Computed values

At the r²SCAN+rVV10 with HSE06 band edges level, I41/a BaWO4(112) on Pnma SrH2(100) shows a valence offset (film less substrate) of -2.92 eV and a conduction offset (film less substrate) of -0.91 eV. According to r2SCAN, Al2Au2AgCu2 in C2/m has a bulk modulus of 130 GPa. According to r2SCAN, SnGa6Zn2 in C2/m has a states at the Fermi level of 0.34 per eV per atom. According to HSE06, BiUTiO6 in P-31c has a sizes of the largest moments within atomic spheres (U) of 0.88 μB. According to r²SCAN+rVV10, C20H24Br2N8O6S2 in P-1 has an electrons per atom (filled shells, N 2p) of 3.9, a band centre from the valence band top (filled shells, N 2p) of -5.33 eV, an electrons per atom (filled shells, S 3p) of 1.4, a band centre from the valence band top (filled shells, S 3p) of -6.94 eV, an electrons per atom (filled shells, Br 4p) of 5.0 and a band centre from the valence band top (filled shells, Br 4p) of -2.43 eV. According to r2SCAN, Ac2Te3S2 in Cmmm has a bulk modulus of 40 GPa. According to optB88-vdW, TiRe2S4Se2 in P3m1 (at 4 GPa) has a density of states within about 0.2 eV of the Fermi level of 0.673 states/eV per atom. As measured, TmMnO3 (perovskite, Pnma) has a spontaneous polarisation of 0.15 μC/cm² (approximate, E-type antiferromagnetic phase). At the r²SCAN+U level, thulium manganite in P63cm (remark: 4f levels left out) shows a spontaneous polarisation of 8.2 μC/cm² and a switching barrier upper bound of 30.8 meV/atom.